First-principles data

FeB-type manganese monoboride (Pnma, No. 62), at 300 K by DFT-r2SCAN (remark: metallic, and in good metals electrons carry most of the heat; the lattice part leaves out scattering by electrons, so may be too high) → Wiedemann–Franz estimate of the electron thermal conductivity in PBEsol at room temperature 29 W/m·K, phonon thermal conductivity along the a axis 63 W/m·K, κ_lat (b axis) 91 W/m·K, lattice thermal conductivity along the c axis 76 W/m·K [experiment: thermal conductivity 7.7 W/(m K)]
BaPbHgO2I2 (Cm, No. 8) by r2SCAN+rVV10 → mean atoms-in-molecules (AIM) basin volume for Ba 25.6 Å3, mean atoms-in-molecules (AIM) basin volume for Pb 25.4 Å3, mean atoms-in-molecules (AIM) basin volume for Hg 23.0 Å3, mean atoms-in-molecules (AIM) basin volume for O 14.8 Å3, mean atoms-in-molecules (AIM) basin volume for I 43.4 Å3
In2Sn3F8 (C2/c, No. 15) by r2SCAN+rVV10 → energy separation ΔE to the next valence band 0.09 eV
CsKFe2I8 (C2/m) by r2SCAN+U+rVV10 → electron DOS effective mass 6.0 m_0, CB effective density of states at room temperature 3.7e+20 per cm³, gap to the next-higher conduction band in the same spin channel 0.00 eV, hole mass 1.3 m_0, hole DOS effective mass 2.7 m_0, hole effective density of states (Nv) at room temperature 1.1e+20 per cm³
Ag2Pt3Se8 (C2/m, No. 12) by DFT-r2SCAN → electric field gradient V_zz at Ag -3.17 ×10²¹ V/m², silver electric field gradient (EFG) asymmetry parameter 0.03
Np2AsSe (P4/mmm, No. 123) by DFT-r2SCAN → μ_0M_s 0.93 T, spin polarization at E_F 51 %
ZnZr6Sn (P-6m2, No. 187) by PET-OMAD-S (machine-learned potential) → Hill shear modulus 37.33 GPa, aggregate Young's modulus Y (VRH) 99.58 GPa, C11 143.9 GPa, C12 88.83 GPa, C13 65.21 GPa, C33 172.2 GPa
Na5H13C4P2O16 (C2/c, No. 15) by DFT-r2SCAN → shear modulus G 16 GPa, modulus of elasticity 43 GPa
Y4NiGe8 (Pmm2, No. 25) by DFT-r2SCAN → volume 20 Å^3/atom
ZrFe2Pd8 (C2/m, No. 12) by DFT-r2SCAN → volume 15 Å^3/atom
Ba11(CN2)2N6 (P4_2/mnm, No. 136) by r2SCAN + spin-orbit coupling → spin-orbit-induced spin splitting in the valence band 0.00 meV, VB spin-splitting coefficient α 0.00 eV Å, conduction-electron spin splitting 0.00 meV, conduction-band spin-splitting coefficient α 0.00 eV Å
lithium hexafluoroniobate (LiNbF6) (R-3, No. 148) by DFT-r2SCAN → Pugh ratio (K/G) 0.66, speed of sound (longitudinal) 3.34 km s⁻¹, transverse elastic wave velocity v_t 2.36 km s⁻¹, Debye velocity 2.56 km s⁻¹, characteristic Debye temperature Θ 322 K, κ_ph,min 0.80 W/m·K